Calculated properties

Co2Y2Si (C2/c) by DFT-r2SCAN => mean-field transition temperature TMF 434 K, bandwidth of the spin-wave dispersion 668 meV
BaPtZn2Ga (Imm2) by DFT-r2SCAN => Ba 5d contribution to N(EF) in states per eV per Ba atom 0.54, Pt 5d contribution to N(EF) in states per eV per Pt atom 0.21, Zn 3d contribution to N(EF) in states per eV per Zn atom 0.008, Ga 4s contribution to N(EF) in states per eV per Ga atom 0.052, Ga 4p contribution to N(EF) in states per eV per Ga atom 0.69
GaLiSi2O6 (C2/c), lithium antisite on the gallium site by DFT-HSE06 (remark: The perfect crystal gains by a distortion that a defect or a carrier set off in another calculation, so it is probably unstable at 0 K, and these numbers are for the undistorted form) => (1+/0) level relative to the valence band maximum 0.36 eV, (1+/0) level's depth below the conduction band minimum 6.16 eV, (0/1-) level relative to the valence band maximum 0.80 eV, (0/1-) level's depth below the conduction band minimum 5.72 eV, (1-/2-) level relative to the valence band maximum 1.82 eV, (1-/2-) level's depth below the conduction band minimum 4.70 eV
Ba2MgSeO6 (Fm-3m) by TASK => median photon energy of the optical transitions 11.38 eV
Gd2ReC2 (Pnma) by DFT-r2SCAN => shortest Re–C distance 1.91 Å, shortest Gd–C distance 2.53 Å
Cu2Fe2Ca3As4 (P2/c) by DFT-HSE06 => computed bandgap energy 0.00 eV
allochalcoselite (PbCu6O8Se2Cl5) by r²SCAN+rVV10 => convex hull distance ΔE_hull 16 meV atom⁻¹, E_coh per atom 3.74 eV atom⁻¹, volumetric mass density 4.71 g/cc, SOC-corrected formation energy -0.877 eV atom⁻¹; vs experiment: density = 4.606 g/cm³ (allochalcoselite, monoclinic, calculated from X-ray cell)
titanium(II) sulfide (P63/mmc), neutral vacant sulfur site, in the sulfur-rich limit by DFT-r2SCAN => formation energy without structural relaxation 4.59 eV, change in total magnetic moment 0.0 μ_B
SnHfS2 (R-3m) by DFT-HSE06 => computed Eg^SOC 0.00 eV
PtSr3Ba (Pmn21) by r²SCAN+rVV10 => Ba 5d contribution to N(EF) in states per eV per Ba atom 0.85, Sr 4d contribution to N(EF) in states per eV per Sr atom 0.45, Pt 5d contribution to N(EF) in states per eV per Pt atom 0.042
C4H20N4O6P2Zn (P21/c) by r²SCAN+rVV10 => convex hull distance ΔE_hull 129 meV atom⁻¹, E_coh per atom 4.00 eV atom⁻¹, volumetric mass density 1.96 g/cc
Ga9In2Sr3 (Immm) by DFT-r2SCAN => number of 5s electrons per indium atom in filled states 1.2, occupied In 5s band centre relative to EF -5.19 eV, number of 5p electrons per indium atom in filled states 2.0, occupied In 5p band centre relative to EF -3.36 eV, number of 4s electrons per gallium atom in filled states 1.2, occupied Ga 4s band centre relative to EF -6.16 eV